Simulation summary

According to r2SCAN, tetragonal Nb2Cu (P4/nmm) has a unit cell volume (6 atoms) of 96.42 Å³ and a volume per atom of 16.07 Å³.
According to MACE-MPA-0 (machine-learned potential), orthorhombic dimagnesium tricarbide (Pnnm) has a unit cell volume of 128.0 Å³, a number of formula units Z of 2 and a volume per atom of 12.80 Å³.
At the r2SCAN level, monoclinic Ba7Sr8MnO16 (C2/m) shows a unit cell volume (64 atoms) of 1190 Å³ and a volume per atom of 18.60 Å³.
At the PBEsol level, tetragonal AgGa2AsTe2 (I-4m2) shows a unit cell volume of 328.4 Å³ and a number of atoms in the cell of 12.
According to r2SCAN, hexagonal Nb6CuAs2 (P-62m) has a unit cell volume (9 atoms) of 150.9 Å³ and a volume per atom of 16.77 Å³.
At the LDA level, hexagonal gallium monophosphide shows a unit cell volume (Z = 2) of 80.24 Å³.
According to PBE, cubic ordered PbZr0.5Ti0.5O3 (Fm-3m) has a unit cell volume (40 atoms) of 540.2 Å³.
According to PBEsol, orthorhombic ordered Hf0.75Ti0.25Si0.5Ge0.5 (Fmmm) has a unit cell volume (32 atoms) of 543.3 Å³.